First-principles data

| Compound | Symmetry | Functional | Result |
|---|---|---|---|
| Na4MgTe2Cl2 | No. 139 | DFT (LDA) | conventional cell volume 437.4 Å³; number of atoms in the cell 18 |
| C11b Hf2Cu | - | DFT (r2SCAN) | conventional cell volume 111.2 Å³; number of atoms in the cell 6 |
| HfZr2GeO8 | No. 10 | MACE-MPA-0 (machine-learned potential) | conventional cell volume 130.6 Å³; number of formula units Z 1 |
| K7PuB48 | No. 221 | DFT (r2SCAN) | conventional cell volume 590.2 Å³; number of atoms in the cell 56; volume per atom 10.54 Å³ |
| Ga7AsSb6 | No. 119 | PET-OMAD-S (machine-learned potential) | conventional cell volume (Z = 2) 773.8 Å³ |
| Fe2CoPd | No. 139 | DFT-PBE | conventional cell volume 101.3 Å³; number of atoms in the cell 8 |
| BaNi2Cu3 | No. 63 | DFT (r2SCAN) | conventional cell volume (24 atoms) 395.3 Å³ |
| HfS | No. 216 | r2SCAN+rVV10 | conventional cell volume 179.0 Å³; number of formula units Z 4; volume per atom 22.37 Å³ |
| CrB-type CaSi | - | PET-OMAD-S (machine-learned potential) | conventional cell volume (Z = 4) 184.1 Å³ |
| InAlPAs | P3m1 | PBEsol+D3(BJ) | conventional cell volume 93.42 Å³; number of formula units Z 1; volume per atom 23.36 Å³ |
| Al4NAs3 | Amm2 | DFT-PBEsol | conventional cell volume 306.1 Å³; number of atoms in the cell 16; volume per atom 19.13 Å³ |
| RuCu2AlSi | No. 99 | DFT (r2SCAN) | conventional cell volume 122.5 Å³; number of atoms in the cell 10 |
| Fr2BaSrF6 | Fm-3m | PET-MAD-S 1.6 (machine-learned potential) | conventional cell volume (40 atoms) 967.3 Å³ |
| Ca2NiWO6 | P21/c | r2SCAN+U+rVV10 | conventional cell volume (20 atoms) 227.6 Å³; volume per atom 11.38 Å³ |
| CsHg2Np3Cl12 | No. 12 | r2SCAN+U | conventional cell volume (36 atoms) 1239 Å³ |
| C14H14OSe | No. 2 | r2SCAN+rVV10 | conventional cell volume 576.0 Å³; number of atoms in the cell 60 |
| α-Ge | - | DFT-PBEsol | conventional cell volume (8 atoms) 182.7 Å³ |
| Zr2V4Co3C3 | No. 15 | DFT (r2SCAN) | conventional cell volume 577.0 Å³; number of formula units Z 4 |
| Pt3SSe3Te2 | No. 8 | rev-vdW-DF2 | conventional cell volume 406.6 Å³; number of atoms in the cell 18; volume per atom 22.59 Å³ |
| Sr2Rh | No. 225 | DFT (r2SCAN) | conventional cell volume 386.7 Å³; number of formula units Z 4 |
| Cs2Zn3F8 | No. 65 | DFT (r2SCAN) | conventional cell volume (26 atoms) 372.3 Å³ |
| SrCaPt2Mg | No. 44 | DFT (r2SCAN) | conventional cell volume (Z = 2) 233.5 Å³; volume per atom 23.35 Å³ |
| TiNb3C4 | Pm-3m | DFT (r2SCAN) | conventional cell volume (8 atoms) 87.98 Å³; volume per atom 11.00 Å³ |
| Cu2InAlSe4 | No. 39 | DFT (r2SCAN) | conventional cell volume 740.4 Å³; number of formula units Z 4 |
| Cs2SnI2Cl2 | Fmm2 | r2SCAN+rVV10 | conventional cell volume (28 atoms) 1164 Å³ |
| Pb4SnSe5 | No. 139 | PET-OMAD-S (machine-learned potential) | conventional cell volume 560.8 Å³; number of formula units Z 2 |
| Pd2AuAgSn4 | P-3m1 | DFT-PBEsol | conventional cell volume (8 atoms) 167.5 Å³ |
| Hf3SiO8 | No. 121 | vdW-DF | conventional cell volume 264.9 Å³; number of formula units Z 2 |
| AuAlOSe | No. 25 | PBE+D3(BJ) | conventional cell volume 68.76 Å³; number of atoms in the cell 4 |
| YNiSb | No. 216 | r2SCAN+rVV10 | conventional cell volume 250.8 Å³; number of atoms in the cell 12 |
| Ga2RuO5 | No. 15 | DFT (r2SCAN) | conventional cell volume (160 atoms) 1592 Å³ |
| MgGa2 | P6/mmm | vdW-DF3-opt2 | conventional cell volume 55.49 Å³; number of formula units Z 1 |